We ran derived from G0W0@r2SCAN on RaThTe4 in #4 (gap: G0W0, wavelength: 1064, thickness: 500) and found that its calculated fundamental band gap from G₀W₀ is 0.73 eV.